At the r²SCAN level, Hf5S8 (R-3m) shows a cell volume (hexagonal axes, 39 atoms) of 794.8 Å³ and a volume per atom of 20.38 Å³.